DFT results

PaRuPH in P4/nmm was studied in r²SCAN, where its optical reflectivity R at 450 nm equals 51 %, its optical reflectivity R at 550 nm equals 46 %, its optical reflectivity R at 633 nm equals 48 % and its optical reflectivity R at 650 nm equals 48 %.
Y2ZrRhPt2Zn3 in Amm2 was studied in r²SCAN, where its optical reflectivity R at 450 nm equals 48 %, its optical reflectivity R at 550 nm equals 51 %, its optical reflectivity R at 633 nm equals 55 % and its optical reflectivity R at 650 nm equals 56 %.
Mg5AuGa2 in Pbam was studied in r²SCAN, where its optical reflectivity R at 450 nm equals 79 %, its optical reflectivity R at 550 nm equals 80 %, its optical reflectivity R at 633 nm equals 79 % and its optical reflectivity R at 650 nm equals 79 %.
Within r²SCAN, Hf2ZrIr3 in Cmmm is found to have an optical reflectivity R at 450 nm of 41 %, an optical reflectivity R at 550 nm of 47 %, an optical reflectivity R at 633 nm of 57 % and an optical reflectivity R at 650 nm of 59 %.
Ca3Cu6Al2 in Im-3m was studied in r²SCAN, where its optical reflectivity R at 450 nm equals 47 %, its optical reflectivity R at 550 nm equals 60 %, its optical reflectivity R at 633 nm equals 70 % and its optical reflectivity R at 650 nm equals 70 %.
Within r²SCAN, V5Zn2C3 in R-3m is found to have an optical reflectivity R at 450 nm of 50 %, an optical reflectivity R at 550 nm of 53 %, an optical reflectivity R at 633 nm of 55 % and an optical reflectivity R at 650 nm of 55 %.
YIrAs in P-62m was studied in r²SCAN, where its optical reflectivity R at 450 nm equals 41 %, its optical reflectivity R at 550 nm equals 45 %, its optical reflectivity R at 633 nm equals 49 % and its optical reflectivity R at 650 nm equals 49 %.
Within r²SCAN, PtCuAu2 in P4mm is found to have an optical reflectivity R at 450 nm of 56 %, an optical reflectivity R at 550 nm of 63 %, an optical reflectivity R at 633 nm of 66 % and an optical reflectivity R at 650 nm of 67 %.
Within r²SCAN, Fe2NiPt3 in P4/mmm is found to have an optical reflectivity R at 450 nm of 65 %, an optical reflectivity R at 550 nm of 62 %, an optical reflectivity R at 633 nm of 62 % and an optical reflectivity R at 650 nm of 62 %.
Li3Ba2MgBi4 in P-4m2 was studied in r²SCAN+rVV10, where its optical reflectivity R at 450 nm equals 39 %, its optical reflectivity R at 550 nm equals 33 %, its optical reflectivity R at 633 nm equals 26 % and its optical reflectivity R at 650 nm equals 24 %.
Within r²SCAN, Cr2MnFeN in P4/mmm is found to have an optical reflectivity R at 450 nm of 51 %, an optical reflectivity R at 550 nm of 53 %, an optical reflectivity R at 633 nm of 51 % and an optical reflectivity R at 650 nm of 50 %.
VCrB in Pnma was studied in r²SCAN, where its optical reflectivity R at 450 nm equals 54 %, its optical reflectivity R at 550 nm equals 54 %, its optical reflectivity R at 633 nm equals 57 % and its optical reflectivity R at 650 nm equals 58 %.
Within r²SCAN, PrNiB4 in I4/mmm is found to have an optical reflectivity R at 450 nm of 39 %, an optical reflectivity R at 550 nm of 45 %, an optical reflectivity R at 633 nm of 47 % and an optical reflectivity R at 650 nm of 47 %.
Within r²SCAN, In2Ga2Sn in P4/mbm is found to have an optical reflectivity R at 450 nm of 88 %, an optical reflectivity R at 550 nm of 87 %, an optical reflectivity R at 633 nm of 86 % and an optical reflectivity R at 650 nm of 86 %.
Ca2MgZn2 in C2/c was studied in r²SCAN, where its optical reflectivity R at 450 nm equals 73 %, its optical reflectivity R at 550 nm equals 80 %, its optical reflectivity R at 633 nm equals 81 % and its optical reflectivity R at 650 nm equals 81 %.
Within r²SCAN, Y3AgAl3Si2 in P-62m is found to have an optical reflectivity R at 450 nm of 55 %, an optical reflectivity R at 550 nm of 52 %, an optical reflectivity R at 633 nm of 55 % and an optical reflectivity R at 650 nm of 55 %.